Calculated properties

compound & space group & functional & result & experimental value \\
\hline
Cu$_{2}$ZrTe$_{2}$S & C2/m & r2SCAN & distance to the convex hull 40 meV per atom; atomisation energy per atom 4.23 eV atom⁻¹; total density of states (TDOS) at E$_{F}$ 0.03 per eV per atom; Sommerfeld parameter γ from the bare DOS at E$_{F}$ 0.48 mJ/(mol K²); ρ$_{calc}$ 5.80 g/cc; energy of formation including the spin-orbit interaction -0.727 eV atom⁻¹ & - \\
Ba$_{3}$CrS$_{5}$ & P6$_{3}$/mcm & r2SCAN & distance to the convex hull 73 meV per atom; atomisation energy per atom 4.57 eV atom⁻¹; total density of states (TDOS) at E$_{F}$ 0.07 per eV per atom; Sommerfeld parameter γ from the bare DOS at E$_{F}$ 1.44 mJ/(mol K²); ρ$_{calc}$ 4.61 g/cc & - \\
CeSbN & P4/nmm & r2SCAN & distance to the convex hull 0.0 meV per atom; atomisation energy per atom 5.03 eV atom⁻¹; total density of states (TDOS) at E$_{F}$ 0.47 per eV per atom; Sommerfeld parameter γ from the bare DOS at E$_{F}$ 3.33 mJ/(mol K²); ρ$_{calc}$ 6.97 g/cc; energy of formation including the spin-orbit interaction -1.272 eV atom⁻¹ & - \\
CoPt$_{6}$Zn & P4/mmm & r2SCAN & distance to the convex hull 0.0 meV per atom; atomisation energy per atom 5.29 eV atom⁻¹; total density of states (TDOS) at E$_{F}$ 0.76 per eV per atom; Sommerfeld parameter γ from the bare DOS at E$_{F}$ 14.32 mJ/(mol K²); ρ$_{calc}$ 18.39 g/cc; energy of formation including the spin-orbit interaction -0.236 eV atom⁻¹ & - \\
Tc$_{2}$Al & I4/mmm & r2SCAN & distance to the convex hull 0.0 meV per atom; atomisation energy per atom 5.83 eV atom⁻¹; total density of states (TDOS) at E$_{F}$ 0.57 per eV per atom; Sommerfeld parameter γ from the bare DOS at E$_{F}$ 4.05 mJ/(mol K²); ρ$_{calc}$ 8.87 g/cc & density = 8.895 g/cm³ (X-ray) \\
SrYbAsI & R3m & r2SCAN+rVV10 & distance to the convex hull 35 meV per atom; atomisation energy per atom 3.81 eV atom⁻¹; total density of states (TDOS) at E$_{F}$ 0.44 per eV per atom; Sommerfeld parameter γ from the bare DOS at E$_{F}$ 4.20 mJ/(mol K²); ρ$_{calc}$ 6.06 g/cc; energy of formation including the spin-orbit interaction -1.612 eV atom⁻¹ & - \\
Sc$_{11}$Rh$_{4}$Al$_{9}$ & Cmmm & r2SCAN & distance to the convex hull 23 meV per atom; atomisation energy per atom 4.81 eV atom⁻¹; total density of states (TDOS) at E$_{F}$ 0.47 per eV per atom; Sommerfeld parameter γ from the bare DOS at E$_{F}$ 26.6 mJ/(mol K²); ρ$_{calc}$ 4.26 g/cc & - \\
Ga$_{5}$Ge & Cmmm & r2SCAN & distance to the convex hull 202 meV per atom; atomisation energy per atom 2.81 eV atom⁻¹; total density of states (TDOS) at E$_{F}$ 0.36 per eV per atom; Sommerfeld parameter γ from the bare DOS at E$_{F}$ 5.04 mJ/(mol K²); ρ$_{calc}$ 6.44 g/cc & - \\
Na$_{4}$Ce$_{3}$MnS$_{8}$ & R-3m & r2SCAN & distance to the convex hull 16 meV per atom; atomisation energy per atom 4.54 eV atom⁻¹; total density of states (TDOS) at E$_{F}$ 0.85 per eV per atom; Sommerfeld parameter γ from the bare DOS at E$_{F}$ 31.8 mJ/(mol K²); ρ$_{calc}$ 3.67 g/cc & - \\
Ca$_{2}$NiSi & Amm2 & r2SCAN & distance to the convex hull 73 meV per atom; atomisation energy per atom 3.78 eV atom⁻¹; total density of states (TDOS) at E$_{F}$ 0.39 per eV per atom; Sommerfeld parameter γ from the bare DOS at E$_{F}$ 3.64 mJ/(mol K²); ρ$_{calc}$ 2.95 g/cc & - \\
SrRhPdSb$_{2}$ & P4/nmm & r2SCAN & distance to the convex hull 32 meV per atom; atomisation energy per atom 4.08 eV atom⁻¹; total density of states (TDOS) at E$_{F}$ 0.55 per eV per atom; Sommerfeld parameter γ from the bare DOS at E$_{F}$ 6.45 mJ/(mol K²); ρ$_{calc}$ 7.86 g/cc; energy of formation including the spin-orbit interaction -0.787 eV atom⁻¹ & - \\
ZrNb$_{2}$Te$_{6}$ & C2/m & r2SCAN+rVV10 & distance to the convex hull 58 meV per atom; atomisation energy per atom 4.50 eV atom⁻¹; total density of states (TDOS) at E$_{F}$ 0.27 per eV per atom; Sommerfeld parameter γ from the bare DOS at E$_{F}$ 5.67 mJ/(mol K²); ρ$_{calc}$ 6.85 g/cc; energy of formation including the spin-orbit interaction -0.657 eV atom⁻¹ & - \\
Ta$_{2}$Nb$_{5}$W & I4/mmm & r2SCAN & distance to the convex hull 20 meV per atom; atomisation energy per atom 7.01 eV atom⁻¹; total density of states (TDOS) at E$_{F}$ 1.18 per eV per atom; Sommerfeld parameter γ from the bare DOS at E$_{F}$ 22.24 mJ/(mol K²); ρ$_{calc}$ 11.85 g/cc; energy of formation including the spin-orbit interaction -0.008 eV atom⁻¹ & - \\
Y$_{2}$NiAl$_{4}$Si$_{2}$ & I4/mmm & r2SCAN & distance to the convex hull 0.0 meV per atom; atomisation energy per atom 4.72 eV atom⁻¹; total density of states (TDOS) at E$_{F}$ 0.33 per eV per atom; Sommerfeld parameter γ from the bare DOS at E$_{F}$ 6.93 mJ/(mol K²); ρ$_{calc}$ 4.13 g/cc & - \\
Ru$_{2}$ZrAl & P4/mmm & r2SCAN & distance to the convex hull 29 meV per atom; atomisation energy per atom 6.18 eV atom⁻¹; total density of states (TDOS) at E$_{F}$ 0.47 per eV per atom; Sommerfeld parameter γ from the bare DOS at E$_{F}$ 4.40 mJ/(mol K²); ρ$_{calc}$ 8.67 g/cc & - \\
Ba$_{2}$PdAu$_{4}$Ga$_{3}$ & P-4m2 & r2SCAN & distance to the convex hull 96 meV per atom; atomisation energy per atom 3.63 eV atom⁻¹; total density of states (TDOS) at E$_{F}$ 0.43 per eV per atom; Sommerfeld parameter γ from the bare DOS at E$_{F}$ 10.2 mJ/(mol K²); ρ$_{calc}$ 10.05 g/cc; energy of formation including the spin-orbit interaction -0.602 eV atom⁻¹ & - \\